At the r²SCAN level, F6Ga2MoNa [Fm-3m] shows a unit-cell volume of 603.8 Å³, a number of formula units Z of 4 and a volume per atom of 15.10 Å³. At the SevenNet-l3i5 (machine-learned potential) level, Co10NbTi [R-3] shows a cell volume V (hexagonal axes, Z = 3) of 425.0 Å³ and a volume per atom of 11.81 Å³. According to PET-OMat-S (machine-learned potential), AgAuNiSn [P3m1] has a volume of the unit cell of 72.89 Å³ and a number of atoms in the cell of 4. According to PBEsol, Al2O6ScY [P-3m1] has a cell volume of 110.0 Å³ and a number of atoms in the cell of 10. According to vdW-DF3-opt1, RbNa2P [Fm-3m] has a cell volume V (16 atoms) of 386.8 Å³. At the PET-MAD-S 1.6 (machine-learned potential) level, Y2In2AlN5 [Imm2] shows a unit-cell volume of 252.5 Å³ and a number of formula units Z of 2. According to r²SCAN, MgInSnSb [P4mm] has a conventional cell volume (4 atoms) of 103.1 Å³. At the PBEsol level, S2Sr [I4/mmm] shows a unit cell volume of 152.1 Å³ and a number of atoms in the cell of 6.